DFT results

Calculations on LaOs2Ge2 [I4/mmm] with r2SCAN+rVV10 yield a principal EFG component Vzz at La of -19.81 10²¹ V/m², a lanthanum quadrupole asymmetry parameter of 0.00 and a position of the highest-frequency ¹³⁹La NQR line of 21.14 MHz.